With DFT-HSE06, we obtain for GaSbNP (P3m1) a lowest optical phonon at the zone centre (negative if imaginary) of 39.29 cm⁻¹.
Calculations on VPd2Ni (P4/mmm) (cell parameters taken from VPd2Au) with DFT-r2SCAN yield a lowest optical phonon at the zone centre (negative if imaginary) of 78.47 cm⁻¹.
Calculations on CuIn3Sb2Te2 (P-4m2) (-2% uniaxial strain along [100]) with DFT-PBEsol yield a lowest optical phonon at the zone centre (negative if imaginary) of 31.85 cm⁻¹.
Calculations on VMoN2 (P312) with PET-OMat-S (machine-learned potential) yield a lowest optical phonon at the zone centre (negative if imaginary) of 162.9 cm⁻¹.